Y2NiGa3 (Pmm2); r²SCAN; energy above hull 34 meV/atom; cohesive energy 4.27 eV/atom; states at Fermi level 0.50 per eV per atom; unenhanced Sommerfeld coefficient 7.02 mJ/(mol K²); density 6.34 g/cm³
CaLaCuGa (F-43m); r²SCAN; energy above hull 70 meV/atom; cohesive energy 3.53 eV/atom; states at Fermi level 0.73 per eV per atom; unenhanced Sommerfeld coefficient 6.92 mJ/(mol K²); density 5.28 g/cm³
Rb3NaPb2F9 (P-3m1); r²SCAN; energy above hull 60 meV/atom; cohesive energy 3.80 eV/atom; states at Fermi level 0.23 per eV per atom; unenhanced Sommerfeld coefficient 8.0 mJ/(mol K²); density 5.00 g/cm³; formation energy with spin-orbit coupling -2.628 eV/atom
NaPu4Cl10 (I4/m); r²SCAN+U; energy above hull 0.0 meV/atom; states at Fermi level 0.82 per eV per atom; unenhanced Sommerfeld coefficient 28.8 mJ/(mol K²); density 5.55 g/cm³; states at Fermi level with spin-orbit coupling 0.98 per eV per atom
Mn12Fe17 (I-43m); r²SCAN; energy above hull 180 meV/atom; cohesive energy 3.89 eV/atom; states at Fermi level 0.75 per eV per atom; unenhanced Sommerfeld coefficient 51.6 mJ/(mol K²); density 7.44 g/cm³
Pr5Ga3 (P4/ncc); r²SCAN; energy above hull 0.0 meV/atom; states at Fermi level 0.75 per eV per atom; unenhanced Sommerfeld coefficient 14.16 mJ/(mol K²); density 6.54 g/cm³; net moment without 4f moments 0.66 μB per formula unit
Hf2C (R-3m); r²SCAN; energy above hull 38 meV/atom; cohesive energy 7.52 eV/atom; states at Fermi level 0.65 per eV per atom; unenhanced Sommerfeld coefficient 4.59 mJ/(mol K²); density 12.5 g/cm³; formation energy with spin-orbit coupling -0.738 eV/atom
V5RhPd4 (P4/mmm); r²SCAN; energy above hull 73 meV/atom; cohesive energy 4.78 eV/atom; states at Fermi level 0.80 per eV per atom; unenhanced Sommerfeld coefficient 18.9 mJ/(mol K²); density 9.23 g/cm³
La4Bi2SbN2 (C2/m); r²SCAN+rVV10; energy above hull 69 meV/atom; cohesive energy 5.14 eV/atom; states at Fermi level 0.14 per eV per atom; unenhanced Sommerfeld coefficient 2.97 mJ/(mol K²); density 7.20 g/cm³; formation energy with spin-orbit coupling -1.329 eV/atom
Ca2Ni3RhSb4 (P-4m2); r²SCAN; energy above hull 30 meV/atom; cohesive energy 3.95 eV/atom; states at Fermi level 0.63 per eV per atom; unenhanced Sommerfeld coefficient 14.9 mJ/(mol K²); density 6.99 g/cm³; formation energy with spin-orbit coupling -0.576 eV/atom
MgRhPdAl (F-43m); r²SCAN; energy above hull 78 meV/atom; cohesive energy 4.57 eV/atom; states at Fermi level 0.39 per eV per atom; unenhanced Sommerfeld coefficient 3.64 mJ/(mol K²); density 7.61 g/cm³
NaMn3O8 (C2/m); r²SCAN+U; energy above hull 251 meV/atom; states at Fermi level 0.35 per eV per atom; unenhanced Sommerfeld coefficient 9.8 mJ/(mol K²); density 3.53 g/cm³
In2CrBr4 (I4/mmm); r²SCAN+U+rVV10; energy above hull 62 meV/atom; states at Fermi level 0.11 per eV per atom; unenhanced Sommerfeld coefficient 1.75 mJ/(mol K²); density 4.59 g/cm³
TiCr5 (Cmmm); r²SCAN; energy above hull 67 meV/atom; cohesive energy 3.62 eV/atom; states at Fermi level 0.51 per eV per atom; unenhanced Sommerfeld coefficient 7.14 mJ/(mol K²); density 6.26 g/cm³
Au5InSb2 (P21/m); r²SCAN; energy above hull 100 meV/atom; cohesive energy 3.07 eV/atom; states at Fermi level 0.29 per eV per atom; unenhanced Sommerfeld coefficient 5.44 mJ/(mol K²); density 12.59 g/cm³; formation energy with spin-orbit coupling 0.011 eV/atom
Sr3Zn2In4 (C2/m); r²SCAN; energy above hull 27 meV/atom; cohesive energy 2.47 eV/atom; states at Fermi level 0.40 per eV per atom; unenhanced Sommerfeld coefficient 8.55 mJ/(mol K²); density 5.50 g/cm³
AuAlSn (P4/nmm); r²SCAN; energy above hull 110 meV/atom; cohesive energy 3.60 eV/atom; states at Fermi level 0.29 per eV per atom; unenhanced Sommerfeld coefficient 2.07 mJ/(mol K²); density 9.45 g/cm³; formation energy with spin-orbit coupling -0.200 eV/atom
Hf3PdSb7 (Pnma); r²SCAN; energy above hull 5 meV/atom; cohesive energy 4.20 eV/atom; states at Fermi level 0.29 per eV per atom; unenhanced Sommerfeld coefficient 7.5 mJ/(mol K²); density 9.73 g/cm³; formation energy with spin-orbit coupling -0.471 eV/atom
Sc5HfCu6 (Cmmm); r²SCAN; energy above hull 13 meV/atom; cohesive energy 4.40 eV/atom; states at Fermi level 0.59 per eV per atom; unenhanced Sommerfeld coefficient 16.6 mJ/(mol K²); density 6.41 g/cm³; formation energy with spin-orbit coupling -0.242 eV/atom
CaPd2SiP (I4mm); r²SCAN; energy above hull 26 meV/atom; cohesive energy 4.58 eV/atom; states at Fermi level 0.38 per eV per atom; unenhanced Sommerfeld coefficient 4.50 mJ/(mol K²); density 6.13 g/cm³
CuMnSeS (R3m); r²SCAN; energy above hull 38 meV/atom; cohesive energy 3.78 eV/atom; states at Fermi level 0.49 per eV per atom; unenhanced Sommerfeld coefficient 4.60 mJ/(mol K²); density 4.62 g/cm³
Hf4Bi2AsP (P-3m1); r²SCAN; energy above hull 2 meV/atom; cohesive energy 5.35 eV/atom; states at Fermi level 0.25 per eV per atom; unenhanced Sommerfeld coefficient 4.72 mJ/(mol K²); density 11.77 g/cm³; formation energy with spin-orbit coupling -0.810 eV/atom
YbAg2Se2 (P-3m1); r²SCAN; energy above hull 50 meV/atom; cohesive energy 3.53 eV/atom; states at Fermi level 0.30 per eV per atom; unenhanced Sommerfeld coefficient 3.60 mJ/(mol K²); density 7.93 g/cm³; formation energy with spin-orbit coupling -0.953 eV/atom
CaMn4In8 (I4/mmm); r²SCAN; energy above hull 30 meV/atom; cohesive energy 2.78 eV/atom; states at Fermi level 0.42 per eV per atom; unenhanced Sommerfeld coefficient 12.9 mJ/(mol K²); density 6.98 g/cm³